Calculations on a (11-20) slab of HfFe<sub>3</sub>Co<sub>8</sub>Ga<sub>4</sub> (R-3m, no. 166) with DFT-r2SCAN (remark: on (11−20), next to Co, Fe and Hf) yield a r²SCAN barrier height ΔE‡ for dissociating adsorbed N<sub>2</sub> of 1.85 eV, an activation barrier E<sub>a</sub> for dissociative adsorption of N<sub>2</sub>(g) calculated with the r2SCAN functional of 0.75 eV, a dissociative chemisorption energy of N<sub>2</sub> with fragments on neighbouring sites at the r²SCAN level of -1.89 eV and an E<sub>TS</sub> for N<sub>2</sub> dissociation in r2SCAN of 0.753 eV.